DFT results

crystal & symmetry & method & result \\
\hline
rock-salt thorium mononitride & - & PBE0 & conventional cell volume 136.2 Å³; number of atoms in the cell 8; volume per atom 17.03 Å³ \\
trigonal Ni2GaGe2 & P-3m1 & DFT-r2SCAN & conventional cell volume 70.50 Å³; number of atoms in the cell 5 \\
CsTlIn2O4 & I-4 & r2SCAN+rVV10 & conventional cell volume 310.2 Å³; number of formula units Z 2 \\
TiB & Pnma & DFT-PBE & conventional cell volume 85.25 Å³; number of formula units Z 4 \\